DFT results

CdCu2S4Si (Pmn21) | HSE06 | density ρ: 4.22 g/cm3 | energy above the lowest-energy combination of other phases: -31 meV atom⁻¹ [lab value: density = 4.27 g/cm³ (orthorhombic, X-ray density)]
Gd8Lu7GaO24 (P-1) | r2SCAN | density ρ: 9.08 g/cm3 | energy above the lowest-energy combination of other phases: 57 meV atom⁻¹ | cohesive energy: 6.97 eV atom⁻¹
AgAl3Cu (Imm2) | r2SCAN | density ρ: 5.532 g/cm3 | mean nearest-neighbour distance: 2.697 Å | a-axis length: 2.796 Å | unit-cell parameter b: 3.781 Å | c lattice constant: 14.33 Å | ⟨dNN⟩ (Ag site, 14-fold coordination): 2.961 Å
BiO2Zr2 (I4/mmm) | r2SCAN | density ρ: 8.63 g/cm3 | energy above the lowest-energy combination of other phases: 67 meV atom⁻¹ | cohesive energy: 6.24 eV atom⁻¹ | electronic density of states at the Fermi level N(EF): 0.30 per eV per atom
Au2F12Ni (R-3) | r2SCAN+rVV10 | density ρ: 6.09 g/cm3 | energy above the lowest-energy combination of other phases: -35 meV atom⁻¹ | cohesive energy: 2.84 eV atom⁻¹
Bi2Hf24Zr11Ge11O96 (C2) | r2SCAN | density ρ: 8.41 g/cm3 | energy above the lowest-energy combination of other phases: 27 meV atom⁻¹ | cohesive energy: 6.92 eV atom⁻¹
amorphous Si66Al34 oxynitride with 65% N | r2SCAN+rVV10 (remark: a learned potential made the glass) | density ρ: 3.008 g/cm3 | elastic modulus (E): 202.657 GPa | mean cationic coordination number ⟨CN⟩: 4.103 | average distance between bonded atoms: 1.766 Å | formation energy: -1.753 eV atom⁻¹
CoMoSi (Pnma) | PBEsol | density ρ: 8.26 g/cm3 | energy above the lowest-energy combination of other phases: 21 meV atom⁻¹ | electronic density of states at the Fermi level N(EF): 0.74 per eV per atom
boron nitride (P63/mmc) | r2SCAN | density ρ: 2.21 g/cm3 | cohesive energy: 6.87 eV atom⁻¹ [lab value: density = 2.25 g/cm³ (layered, graphite-like), cohesive energy = 6.6 eV per atom (hexagonal)]
BaBi2Ca2OSr (I4mm) | HSE06 | density ρ: 5.785 g/cm3 | mean nearest-neighbour distance: 2.841 Å | a-axis length: 4.890 Å | c lattice constant: 17.74 Å | ⟨dNN⟩ (Bi site, 9-fold coordination): 3.462 Å
Ti6Cr6Ge3SiSb2 (P-6) | r2SCAN | density ρ: 6.32 g/cm3 | energy above the lowest-energy combination of other phases: 53 meV atom⁻¹ | cohesive energy: 4.32 eV atom⁻¹ | electronic density of states at the Fermi level N(EF): 0.34 per eV per atom
La0.47Sr0.3Al0.12Si0.11Ox glass | r2SCAN+rVV10 (remark: a learned potential made the glass) | density ρ: 5.128 g/cm3 | elastic modulus (E): 71.770 GPa | mean cationic coordination number ⟨CN⟩: 5.898 | average distance between bonded atoms: 2.381 Å | formation energy: -3.426 eV atom⁻¹
SbSiTe3 (P1) | r2SCAN+rVV10 | density ρ: 5.931 g/cm3 | mean nearest-neighbour distance: 2.811 Å | a-axis length: 7.046 Å | unit-cell parameter b: 7.066 Å | c lattice constant: 10.62 Å
Ca5CuPb3 (P63/mcm) | PBEsol | density ρ: 5.72 g/cm3 | energy above the lowest-energy combination of other phases: 76 meV atom⁻¹ | electronic density of states at the Fermi level N(EF): 0.48 per eV per atom
chalcopyrite BCuS2 | r2SCAN | density ρ: 4.09 g/cm3 | energy above the lowest-energy combination of other phases: -16 meV atom⁻¹ | cohesive energy: 4.44 eV atom⁻¹
Hf-La-Y-O-N glass (cation ratio Hf:La:Y = 67:18:15, N/(N+O) = 0.24) | r2SCAN+rVV10 (remark: a learned potential made the glass) | density ρ: 8.247 g/cm3 | elastic modulus (E): 132.327 GPa | mean cationic coordination number ⟨CN⟩: 6.084 | average distance between bonded atoms: 2.223 Å | formation energy: -3.237 eV atom⁻¹
Cu2VO3(PO4) (P-1) | r2SCAN+U+rVV10 | density ρ: 4.07 g/cm3
gray arsenic (R-3m) | r2SCAN+rVV10 | density ρ: 5.67 g/cm3 | energy above the lowest-energy combination of other phases: 0 meV atom⁻¹ | cohesive energy: 3.06 eV atom⁻¹ | electronic density of states at the Fermi level N(EF): 0.09 per eV per atom [lab value: density = 5.78 g/cm³ (gray, 298 K), cohesive energy = 72.3 kcal/mol]
hexagonal molybdenum(IV) telluride | r2SCAN+rVV10 | density ρ: 7.57 g/cm3 | energy above the lowest-energy combination of other phases: -79 meV atom⁻¹ | cohesive energy: 3.98 eV atom⁻¹ [lab value: density = 7.7 g/cm³, cohesive energy = 4.05 eV per atom (heats of formation)]
CoGeMoSe6 (P1) | r2SCAN+rVV10 | density ρ: 5.64 g/cm3 | energy above the lowest-energy combination of other phases: 66 meV atom⁻¹ | cohesive energy: 3.88 eV atom⁻¹ | electronic density of states at the Fermi level N(EF): 0.21 per eV per atom
RbSe6TaW2 (P63/mcm) | r2SCAN+rVV10 | density ρ: 7.07 g/cm3 | energy above the lowest-energy combination of other phases: -11 meV atom⁻¹ | cohesive energy: 5.09 eV atom⁻¹
silver gallate (R3m) | r2SCAN | density ρ: 7.50 g/cm3
Ba4Co2MoNbO12 (Cmmm) | r2SCAN+U | density ρ: 6.54 g/cm3
amorphous Al54Ca30Si16 oxynitride with 38% N | r2SCAN+rVV10 (remark: a learned potential made the glass) | density ρ: 2.94 g/cm3